Cu2SiS3 (Cmc21), -2% biaxial strain in the (001) plane by PBE0-1/3 => lowest zone-centre optic mode frequency (negative when imaginary) 68.46 cm⁻¹
Ca6Se3O2 (C2/m), biaxial ε_∥ = -0.5%, (001) plane by PBEsol => lowest zone-centre optic mode frequency (negative when imaginary) 76.64 cm⁻¹